DFT results

Q: What does a photovoltaic cell's simulation (drift-diffusion, with G0W0's gap and AMSET on r2SCAN's bands) give for cubic Mg2Ge (light: 638, lifetime: 1, gap: G0W0, bands: semilocal)?
A: The ηPV (638 nm laser illumination) is 4.48 %, the Voc (638 nm laser) is 0.20 V, the short-circuit current per unit incident power under 638 nm laser illumination is 434 mA/W and the fill factor under 638 nm laser illumination is 53 %.

Q: What does r2SCAN with HSE06 band edges give for a palladium self-interstitial in Na2PdO2 (Immm) (in the growth regime where the defect forms most readily) (remark: further charges may be stable)?
A: The defect formation energy E^f for a mid-gap Fermi level is 3.24 eV.

Q: What does r2SCAN meta-GGA give for VN (110) (I4_1md) (slab thickness = 4.7 Å)?
A: The E_vac − E_CBM is 3.08 eV.

Q: What does r2SCAN meta-GGA give for Ti3Ni2Rh (P4/mmm)?
A: The imaginary part of the interband dielectric function at 3 eV is 23 and the imaginary part of the interband dielectric function at 5 eV is 12.

Q: What does r2SCAN+rVV10 give for C14H14ClNO2S (P-1)?
A: The E above hull is 224 meV/atom, the cohesive energy is 4.87 eV/atom and the density ρ is 1.53 g/cm^3.

Q: What does r2SCAN+rVV10 give for C5H12BaCl2O11P2 (C2/m)?
A: The effective mass of electrons in the layer plane is 2.9 m₀, the electron effective mass for density of states calculations is 4.0 m₀, the conduction-band effective DOS at 300 K is 2e+20 cm^-3, the energy offset of the second conduction band from the first is 0.03 eV, the mdh* is 15 m₀ and the hole effective density of states (Nv) at 300 K is 1.5e+21 cm^-3.

Task: estimate the vdW-DF-cx result for hexagonal YSi2.
Answer: formation enthalpy -0.60 eV/atom

Q: What does r2SCAN meta-GGA give for LaTi2Pd2 (201) (C2/m)?
A: The surface energy per unit area is 1.26 J/m^2.